Crystal; Space group; Theory; Result
FrAc₂SbTe₂; P6₃/mmc; r2SCAN+D4; volume of the conventional unit cell (Z = 2) 530.9 Å³
antifluorite K₂Te; -; HSEsol; volume of the conventional unit cell (Z = 4) 530.0 Å³
GdCoAl5; P4/mmm; PET-OMat-S (machine-learned potential); "volume of the conventional unit cell 122.2 Å³; number of formula units Z 1"
AgGaSnSiP₄; P-42c; r²SCAN; volume of the conventional unit cell (16 atoms) 342.1 Å³